DFT results

- Ir₂Pd₂AlAs (P4mm): DFT (PBEsol) cell volume V (6 atoms) 92.10 Å³, volume per atom 15.35 Å³
- Fe₃Ag₃O₄ (R3̄m): hybrid DFT (HSE06) (remark: not the ground state) cell volume V (hexagonal axes, 30 atoms) 511.7 Å³
- LiScSn (F4̄3m): hybrid DFT (HSE06) cell volume V 301.2 Å³, number of atoms in the cell 12, volume per atom 25.10 Å³
- MgTaVCoIr₂Sb₃ (Cm): DFT (r2SCAN) cell volume V (Z = 2) 335.2 Å³
- Hg₅SSe₄ (I4̄): DFT (PBEsol) cell volume V (20 atoms) 561.9 Å³
- Ag3Au3Ge4Si6P12 (R3m): DFT (r2SCAN) cell volume V (hexagonal axes, 84 atoms) 1586 Å³
- SrGeN₂ (P2₁/c): DFT (r2SCAN) cell volume V 243.4 Å³, number of formula units Z 4
- Ga₃Al₅As₈ (P1): GFN1-xTB (tight binding) cell volume V 360.4 Å³, number of formula units Z 1